{"formula": "face-centered cubic aluminum", "xc": "DFT (PBE)", "volume of the conventional unit cell (4 atoms) [Å³]": 66.10}